DFT results

## ordered CdTe0.75Se0.25 [P-43m]
GGA-PBEsol results
remark: doubtful
mean linear thermal expansivity at 300 K: 4.777 ×10⁻⁶ K⁻¹

## SiO2 [Ama2]
r²SCAN results
remark: doubtful: two programs disagree under PBEsol
mean linear thermal expansivity at 300 K: 16.29 ×10⁻⁶ K⁻¹
experiment: SiO2 (amorphous): linear thermal expansion coefficient 0.5 10⁻⁶/K (300 K)

## BeSe [P42/mnm]
r²SCAN results
remark: doubtful: two programs disagree under PBEsol
mean linear thermal expansivity at 300 K: 6.476 ×10⁻⁶ K⁻¹
heat-capacity-weighted average of the mode Grüneisen parameters at 300 K: 0.772

## RuGe (ruthenium germanide) [Pm-3m]
GGA-PBEsol results
remark: doubtful: differences from other cells or methods may come from unequal k-meshes, smearings or other settings
mean linear thermal expansivity at 300 K: 9.025 ×10⁻⁶ K⁻¹
heat-capacity-weighted average of the mode Grüneisen parameters at 300 K: 2.273